Computed values

Task: estimate the r2SCAN+rVV10 result for AlInRb2Se4 (space group No. 70).
Answer: Rb-site V_zz 3.50 ×10²¹ V/m², EFG asymmetry parameter η at the Rb site 0.16, Rb quadrupolar coupling constant C_Q (absolute value) 11.3 MHz, highest Rb NQR frequency 5.67 MHz, In-site V_zz -3.69 ×10²¹ V/m² and EFG asymmetry parameter η at the In site 0.77

Q: What does r²SCAN give for Cu2LiS4Sb (space group No. 121)?
A: The hole conductivity effective mass (directional harmonic mean) is 0.357 m_0, the maximum phonon frequency at Γ (simulation cell) is 387.0 cm⁻¹ and the formation energy referenced to the I-42m phases of Cu3SbS4 and Li3SbS4 is 2.313 meV per atom.